{"compound": "Li₄Sc₃PuS₈", "space_group": "No. 166", "method": "r²SCAN", "nearest neighbours (Li–S) [Å]": 2.60, "nearest neighbours (Sc–S) [Å]": 2.60, "nearest neighbours (Pu–S) [Å]": 2.73}
{"compound": "MgLaNi₂Si₂", "space_group": "No. 164", "method": "GGA-PBEsol", "density of states within about 0.4 eV of the Fermi level [states/eV per atom]": 0.606}
{"compound": "Dy₂Au₂Sn", "space_group": "No. 136", "method": "r²SCAN", "interband ε2 (3 eV)": 14, "interband ε2 (5 eV)": 6.1}
{"compound": "Y₃InO₆", "space_group": "No. 148", "system": "T = 600 K", "method": "r²SCAN", "median free path (heat carriers) [nm]": 42, "median speed (heat carriers) [km/s]": 3.2, "median lifetime (heat carriers) [ps]": 12}
{"compound": "RuRh4", "space_group": "R-3m", "system": "(10-11) surface, 4.6 Å film", "method": "OFR2", "remark": "doubtful: it includes the strain energy of another functional's geometry", "surface energy [J/m2]": 2.7}
{"compound": "Sn₂GeO₆", "space_group": "No. 136", "system": "(110) surface", "method": "r²SCAN", "surface energy [J/m2]": 1.2}
{"compound": "Ni₃AuSi₆", "space_group": "No. 166", "method": "r²SCAN", "unscreened plasma energy of free electrons [eV]": 5.28, "least unscreened plasma energy over polarisations [eV]": 2.76, "lowest plasmon [eV]": 19.51, "sunlight absorbed by an opaque piece [%]": 45, "daylight through a 10 nm film [%]": 22, "width of hyperbolic range [eV]": 0.19}
{"compound": "Zr₅Al₂C₃", "space_group": "No. 166", "method": "r²SCAN", "mean Bader basin volume (Zr) [Å³]": 13.9, "mean Bader basin volume (Al) [Å³]": 26.3, "mean Bader basin volume (C) [Å³]": 14.6}
{"compound": "C14H30N8O4Pt", "space_group": "P-1", "method": "r2SCAN+rVV10", "volume [Å³/atom]": 8}
{"compound": "NaGeSbO₅", "space_group": "No. 15", "method": "r²SCAN", "gap slope with pressure [meV/GPa]": 76.1, "calculated gap slope with log volume [eV]": -7.48, "calculated least direct gap slope with log volume [eV]": -7.48, "hydrostatic bulk modulus [GPa]": 98.3}
{"compound": "Pm-3m Ti3AlC(100) on P63/m Si3N4(10-10)", "method": "r2SCAN+rVV10", "shortest distance across [Å]": 1.84, "interface dipole [eV]": -0.59}
{"compound": "CuZn2GaTe4", "space_group": "I-42m", "method": "DD-r2SCANH with spin-orbit coupling", "calculated band gap [eV]": 1.6}
{"compound": "Cu₃FeS₈", "space_group": "No. 148", "method": "r²SCAN", "elastic constant (C15) [GPa]": -3.3}
{"compound": "MgIn₂Ge₂", "space_group": "No. 164", "method": "r²SCAN", "net magnetic moment [μB/atom]": 0.0}
{"compound": "Tb(OH)2Cl", "space_group": "P21/m", "method": "r2SCAN+rVV10", "vibrational free energy (50 K) [meV/atom]": 138, "vibrational free energy (100 K) [meV/atom]": 136, "vibrational free energy (200 K) [meV/atom]": 127, "vibrational free energy (298 K) [meV/atom]": 111, "vibrational free energy (600 K) [meV/atom]": 32, "vibrational free energy (1000 K) [meV/atom]": -121}
{"compound": "Mg₂Ir₅GaB₂", "space_group": "No. 127", "system": "(100) surface, outermost layer Ir, subsurface Mg", "method": "r²SCAN", "work function [eV]": 4.4}
{"compound": "Sc₄Mg₃Au", "space_group": "No. 123", "method": "r²SCAN", "reflectance (450 nm) [%]": 53, "reflectance (550 nm) [%]": 54, "reflectance (633 nm) [%]": 54, "reflectance (650 nm) [%]": 54}
{"compound": "Y6InGe2Te3", "space_group": "C2/m", "method": "r2SCAN+rVV10", "nearest neighbours (Y–Ge) [Å]": 2.89, "nearest neighbours (Y–In) [Å]": 3.04, "nearest neighbours (Y–Te) [Å]": 3.05}
{"compound": "MgPd₃Au₁₂", "space_group": "No. 123", "method": "r²SCAN", "interband ε2 (0.5 eV)": 44, "interband ε2 (0.75 eV)": 22, "interband ε2 (1 eV)": 17, "interband ε2 (1.25 eV)": 16, "interband ε2 (1.5 eV)": 13, "interband ε2 (2 eV)": 10}
{"compound": "OsC₆N₄H₈Cl₄", "space_group": "No. 2", "method": "r2SCAN+rVV10", "mean Bader basin volume (Os) [Å³]": 13.2, "mean Bader basin volume (C) [Å³]": 10.3, "mean Bader basin volume (N) [Å³]": 11.0, "mean Bader basin volume (H) [Å³]": 5.1, "mean Bader basin volume (Cl) [Å³]": 29.4}
{"compound": "Na₂ZnAsH", "space_group": "No. 11", "method": "r²SCAN", "electron mass (along b) [m_e]": 0.14, "electron mass (at 9° from the normal to the bc plane) [m_e]": 0.39, "electron mass (at 9° from c) [m_e]": 2.0}
{"compound": "KTlS", "space_group": "No. 156", "method": "PET-OMat-S (machine-learned potential)", "shear modulus (Hill average) [GPa]": 6.12, "Young's modulus (Hill average) [GPa]": 15.64, "elastic constant C11 [GPa]": 21.86, "elastic constant C12 [GPa]": 7.92, "elastic constant C13 [GPa]": 6.80, "elastic constant C33 [GPa]": 19.61}
{"compound": "Na2SbB3O8", "space_group": "P21/c", "method": "r²SCAN", "elastic constant (C44) [GPa]": 20.3, "elastic constant (C55) [GPa]": 39.9, "elastic constant (C66) [GPa]": 37.3, "elastic constant (C15) [GPa]": 30.1, "elastic constant (C25) [GPa]": 3.3, "elastic constant (C35) [GPa]": 17.8}
{"compound": "ScPd6As", "space_group": "P4/mmm", "method": "HSE", "calculated band gap [eV]": 0.0}